Simulation summary

r2SCAN run on LaYIr2P2O2 (P4mm, tetragonal) finished: E_above_hull = 30 meV/atom, cohesive energy per atom = 6.51 eV per atom, D(EF) = 0.24 per eV per atom, unrenormalized Sommerfeld coefficient γ0 = 4.56 mJ/(mol K²), D_calc = 8.90 g cm⁻³, formation enthalpy with spin-orbit coupling = -2.155 eV per atom
r2SCAN run on Ru2NbSi (P4/mmm, tetragonal) finished: E_above_hull = 61 meV/atom, cohesive energy per atom = 6.44 eV per atom, D(EF) = 0.64 per eV per atom, unrenormalized Sommerfeld coefficient γ0 = 6.08 mJ/(mol K²), D_calc = 9.59 g cm⁻³
r2SCAN run on PdTeSe2 (P2/c, monoclinic) finished: E_above_hull = 94 meV/atom, cohesive energy per atom = 3.01 eV per atom, D(EF) = 0.51 per eV per atom, unrenormalized Sommerfeld coefficient γ0 = 4.80 mJ/(mol K²), D_calc = 6.68 g cm⁻³, formation enthalpy with spin-orbit coupling = -0.158 eV per atom
r2SCAN run on Y3PtO (Cmcm, orthorhombic) finished: E_above_hull = 63 meV/atom, cohesive energy per atom = 6.00 eV per atom, D(EF) = 0.67 per eV per atom, unrenormalized Sommerfeld coefficient γ0 = 7.95 mJ/(mol K²), D_calc = 7.67 g cm⁻³, formation enthalpy with spin-orbit coupling = -1.824 eV per atom
r2SCAN run on Sr2Pd4Al3 (Cmce) finished: E_above_hull = 62 meV/atom, cohesive energy per atom = 4.16 eV per atom, D(EF) = 0.42 per eV per atom, unrenormalized Sommerfeld coefficient γ0 = 8.91 mJ/(mol K²), D_calc = 6.49 g cm⁻³
r2SCAN run on Rh2VSi (Cmcm, orthorhombic) finished: E_above_hull = 18 meV/atom, cohesive energy per atom = 5.75 eV per atom, D(EF) = 0.64 per eV per atom, unrenormalized Sommerfeld coefficient γ0 = 6.04 mJ/(mol K²), D_calc = 8.83 g cm⁻³
r2SCAN run on Y7Ir2Bi2 (Imm2, orthorhombic) finished: E_above_hull = 78 meV/atom, cohesive energy per atom = 5.12 eV per atom, D(EF) = 0.49 per eV per atom, unrenormalized Sommerfeld coefficient γ0 = 12.9 mJ/(mol K²), D_calc = 7.77 g cm⁻³, formation enthalpy with spin-orbit coupling = -0.779 eV per atom
r2SCAN run on Pd2Au3In (Fddd, orthorhombic) finished: E_above_hull = 44 meV/atom, cohesive energy per atom = 3.75 eV per atom, D(EF) = 0.30 per eV per atom, unrenormalized Sommerfeld coefficient γ0 = 4.32 mJ/(mol K²), D_calc = 14.98 g cm⁻³, formation enthalpy with spin-orbit coupling = -0.278 eV per atom